Calculated properties

We ran r²SCAN+U on MnCoLi₃O₆ (C2, #5) and found that its average volume per atom is 9 Å³/atom.

When YbCaCs₂P₂ (P-4m2, #115) is calculated with r²SCAN+rVV10, the minimum Ca–P interatomic distance is 2.86 Å, the minimum Yb–P interatomic distance is 2.86 Å and the minimum Cs–P interatomic distance is 3.62 Å.

When Ga₅InNPSb₄ (Pmm2, #25) is calculated with MACE-MPA-0 (machine-learned potential), the lowest optical-branch frequency at the BZ center (negative for an imaginary mode) is 43.49 cm^-1.

When FeMn₃Ge₄ (R3, #146) is calculated with DFT (r2SCAN) (remark: the magnetic order is undecided), the net spin moment is 1.2 μB/atom.

When Au₄Mg₂LaCa (P4/mmm, #123) is calculated with DFT (r2SCAN), the reflectivity (450 nm) is 51 %, the reflectivity (550 nm) is 59 %, the reflectivity (633 nm) is 72 % and the reflectivity (650 nm) is 74 %.

We ran r²SCAN + spin-orbit coupling on half-Heusler BiNiSc (remark: The undoped crystal's own electrons and holes change the coefficient by 10 μV/K or more up to 10¹⁸ per cm³ at 300 K, up to 10²⁰ at 600 K and up to 10²⁰ at 900 K, and the second set's often at heavier doping and lower temperature too. Those values, of which some even have their sign reversed, hang on the gap, and on giving electrons and holes the same relaxation time. HSE06 gives these bands a gap of 0.18 eV) and found that its intrinsic Seebeck coefficient at 300 K is 55 uV/K, its intrinsic Seebeck coefficient at 600 K is 9 uV/K and its intrinsic Seebeck coefficient at 900 K is -4 uV/K.

When rhombohedral Ba₃As₂O₈(0001) on tetragonal Ba₂ZrO₄(001) is calculated with r²SCAN+rVV10 with HSE06 band edges, the valence band offset (film relative to the substrate) is -1.34 eV and the conduction band offset (film relative to the substrate) is 0.317 eV.

When SrBaGeO₄ (P2₁2₁2₁, #19) is calculated with DFT (r2SCAN), the conduction-band effective mass along b is 0.41 m0, the electron m* (∥ c) is 0.42 m0 and the electron mass parallel to the a-axis is 0.43 m0.